DFT results

When Ni2CoFeMn4 (Pmmm) (superlattice period 1 + 1) is calculated with MEAM (force field), the shear modulus (Hill average) is 56.63 GPa, the Young's modulus (Hill average) is 152.1 GPa, the Poisson's ratio (Hill average) is 0.342, the longitudinal speed of sound in a polycrystal is 5.440 km/s, the transverse speed of sound in a polycrystal is 2.663 km/s and the elastic Debye temperature is 391.8 K.

We ran r2SCAN+rVV10 on RhTeBr (P3m1) and found that its shear modulus (Hill average) is 16.45 GPa, its Young's modulus (Hill average) is 42.41 GPa, its elastic constant C11 is 101.3 GPa, its elastic constant C12 is 35.29 GPa and its elastic constant C13 is 17.13 GPa.

When Cu3AgNi (Imm2) is calculated with EAM (force field), the shear modulus (Hill average) is 35.03 GPa, the Young's modulus (Hill average) is 95.69 GPa, the Poisson's ratio (Hill average) is 0.366, the longitudinal speed of sound in a polycrystal is 4.290 km/s, the transverse speed of sound in a polycrystal is 1.973 km/s and the elastic Debye temperature is 280.2 K.

When PdAg2Cu3Sn6 (P3m1) is calculated with PET-OMat-S (machine-learned potential), the shear modulus (Hill average) is 16.76 GPa, the Young's modulus (Hill average) is 46.39 GPa, the elastic constant C11 is 84.14 GPa, the elastic constant C12 is 65.40 GPa, the elastic constant C13 is 51.76 GPa and the elastic constant C33 is 92.52 GPa.

We ran r²SCAN on CuBaSb (P6_3/mmc) and found that its shear modulus (Hill average) is 31.73 GPa, its Young's modulus (Hill average) is 78.24 GPa, its elastic constant C11 is 100.7 GPa, its elastic constant C12 is 28.34 GPa, its elastic constant C13 is 28.48 GPa and its elastic constant C33 is 72.38 GPa.

When ZnCd2Te3 (C2) is calculated with bond-order (force field), the shear modulus (Hill average) is 18.88 GPa, the Young's modulus (Hill average) is 49.17 GPa, the Poisson's ratio (Hill average) is 0.302, the longitudinal speed of sound in a polycrystal is 3.366 km/s, the transverse speed of sound in a polycrystal is 1.792 km/s and the elastic Debye temperature is 188.4 K.

We ran LDA on BiIn2As (P-4m2) and found that its shear modulus (Hill average) is 18.67 GPa, its Young's modulus (Hill average) is 49.51 GPa, its elastic constant C11 is 75.43 GPa, its elastic constant C12 is 28.43 GPa, its elastic constant C13 is 38.42 GPa and its elastic constant C33 is 65.99 GPa.

When SnPt6Mg (P4/mmm) is calculated with MACE-MPA-0 (machine-learned potential), the shear modulus (Hill average) is 62.85 GPa, the Young's modulus (Hill average) is 169.5 GPa, the elastic constant C11 is 245.0 GPa, the elastic constant C12 is 153.7 GPa, the elastic constant C13 is 158.9 GPa and the elastic constant C33 is 245.3 GPa.

We ran PET-OMat-S (machine-learned potential) on Mg2Y3Au3In (Amm2) and found that its shear modulus (Hill average) is 27.52 GPa, its Young's modulus (Hill average) is 73.09 GPa, its Poisson's ratio (Hill average) is 0.328, its longitudinal speed of sound in a polycrystal is 3.628 km/s, its transverse speed of sound in a polycrystal is 1.837 km/s and its elastic Debye temperature is 215.3 K.

When TaLaN2O (Pmc2_1) is calculated with MACE-MPA-0 (machine-learned potential), the shear modulus (Hill average) is 96.47 GPa, the Young's modulus (Hill average) is 243.5 GPa, the Poisson's ratio (Hill average) is 0.262, the longitudinal speed of sound in a polycrystal is 5.797 km/s, the transverse speed of sound in a polycrystal is 3.291 km/s and the elastic Debye temperature is 456.7 K.

We ran rVV10 on TiSn3SSe7 (Cm) and found that its shear modulus (Hill average) is 15.19 GPa, its Young's modulus (Hill average) is 38.88 GPa and its Poisson's ratio (Hill average) is 0.280.

When CsCP (R3m) is calculated with PET-OMat-S (machine-learned potential), the shear modulus (Hill average) is 2.50 GPa, the Young's modulus (Hill average) is 6.65 GPa, the highest zone-centre vibration of the computed cell is 1188 cm⁻¹, the Poisson's ratio (Hill average) is 0.332, the longitudinal speed of sound in a polycrystal is 2.086 km/s and the transverse speed of sound in a polycrystal is 1.046 km/s.